Calculated properties

Within r2SCAN, ruthenium dioxide (RuO2) in Pbcn is found to have a principal EFG component Vzz at the Ru site of -6.03 ×10²¹ V/m², an electric field gradient asymmetry η at the ruthenium nucleus of 0.42, a Ru NQCC (absolute value) of 67.1 MHz, a highest NQR transition frequency for Ru of 19.5 MHz, a principal EFG component Vzz at the O site of -4.60 ×10²¹ V/m² and an electric field gradient asymmetry η at the oxygen nucleus of 0.62. Within PET-OMat-S (machine-learned potential), cobalt monogermanide (CoGe) in Pnma is found to have a formation energy from the elements of -0.21 eV/atom. Within r2SCAN, La3GaGe in Pmmn is found to have a ρλ along the worst axis of 75.1 ×10⁻¹⁶ Ω m². Within PBEsol, SrAg2GaS4 in I-42m (remark: without LO-TO splitting) is found to have a maximum zone-center phonon frequency (no LO-TO splitting) of 344 cm⁻¹.